r²SCAN+U+rVV10 predicts that RbCuMoBr6 (rubidium copper molybdenum bromide) (space group #5) has a first-neighbor distance r(Cu–Br) of 2.46 Å, a first-neighbor distance r(Mo–Br) of 2.59 Å and a first-neighbor distance r(Rb–Br) of 3.35 Å.

r2SCAN predicts that Ti2CrIr intermetallic (space group #123) has a V/N of 14.4 Å^3/atom.